W2IrRu in P4/mmm
functional: BEEF-vdW
lowest ω_opt(Γ) (< 0 if imaginary): 105.7 cm^-1

Ta4V2C3As3 in C2/c, No. 15
functional: r²SCAN
Ta-5d N(E_F) per eV per Ta atom: 0.47
V-3d N(E_F) per eV per V atom: 1.33
C-2p N(E_F) per eV per C atom: 0.071
As-4s N(E_F) per eV per As atom: 0.015
As-4p N(E_F) per eV per As atom: 0.14

Ag2CdP2S6 in C2/c, No. 15
functional: r2SCAN+rVV10
11 component of the elastic stiffness tensor in Voigt notation: 103 GPa
12 component of the elastic stiffness tensor in Voigt notation: 49.2 GPa
13 component of the elastic stiffness tensor in Voigt notation: 16.2 GPa
22 component of the elastic stiffness tensor in Voigt notation: 110 GPa
23 component of the elastic stiffness tensor in Voigt notation: 16.6 GPa
33 component of the elastic stiffness tensor in Voigt notation: 42.3 GPa

Ag2NbVS4 in P-6m2, No. 187
functional: r²SCAN
remark: The state that began with all its spins parallel has lost its moments, and lies 66 meV per spin above this order in r2SCAN, which is far less than parallel spins do in the model. So its spins don't follow the model, and none of these values can be relied on
Weiss temperature θ_W: -1390 K

BiSbS3 in Pnma
functional: r2SCAN+rVV10
energy above the convex hull: 2 meV/atom
E_coh per atom: 3.30 eV/atom
ρ_calc: 5.72 g/cm3
formation energy per atom including spin-orbit coupling: -0.318 eV/atom

Y2Au3Ga in Pmm2, No. 25
functional: r²SCAN
CIELAB lightness: 77
a* value: 1
CIELAB b*: 10
CIE 1976 a,b chroma: 10

ScHf2N3 in P-3m1, No. 164
functional: r²SCAN
real permittivity ε′ at 633 nm: -9.7
imaginary permittivity ε″ at 633 nm: 1.4

AgInI4 in I-4
functional: r²SCAN
electron effective mass: 0.49 m_e

β-osmium tetraphosphide, at 300 K
functional: r²SCAN
cubic force at classical thermal amplitudes (% of harmonic): 11
percent of heat-carrying phonon scattering due to four-phonon processes: 1
tunnelling contribution as a percentage of thermal conductivity: 0.00

RbVO2(IO3)2 in P-1, No. 2
functional: r²SCAN
44 component of the elastic stiffness tensor in Voigt notation: 14.2 GPa
55 component of the elastic stiffness tensor in Voigt notation: 15.3 GPa
66 component of the elastic stiffness tensor in Voigt notation: 16.1 GPa
14 component of the elastic stiffness tensor in Voigt notation: -3.2 GPa
15 component of the elastic stiffness tensor in Voigt notation: -0.7 GPa
16 component of the elastic stiffness tensor in Voigt notation: 1.2 GPa

MgHfF6 in Fm-3m
functional: r²SCAN
remark: has imaginary modes
lowest phonon frequency ω_min (imaginary shown as negative): -21 cm^-1
maximum phonon frequency: 677 cm^-1

NaZn4As3 in R-3m, No. 166
functional: r2SCAN with spin–orbit coupling
spin-orbit-induced spin splitting in the valence band: 0.00 meV
α (VB spin splitting): 0.00 eV Å
conduction-band spin splitting: 0.00 meV
spin-splitting strength α in the conduction band: 0.00 eV Å

Ag5Ge2Te7 in C2, No. 5
functional: r2SCAN+rVV10
ΔE_f: -0.05 eV/atom

C30H44P2PtS2 in P-1
functional: r2SCAN+rVV10
energy above the convex hull: 147 meV/atom
E_coh per atom: 4.54 eV/atom
ρ_calc: 1.63 g/cm3
formation energy per atom including spin-orbit coupling: -0.064 eV/atom

AlF3 in Pm-3m, (100) surface, ending in half a plane of F over AlF2
functional: r²SCAN
computed forbidden gap width at the crystal surface: 6.51 eV

Fe5Ir7 in Cmmm
functional: r²SCAN
remark: metallic, and in good metals electrons carry most of the heat
ratio of bulk to shear moduli (K/G): 1.94
longitudinal acoustic velocity: 5.14 km s⁻¹
transverse elastic wave velocity v_t: 2.84 km s⁻¹
Debye sound velocity v_D: 3.17 km s⁻¹
T_Debye: 397 K
minimum lattice thermal conductivity κ_min: 1.1 W/mK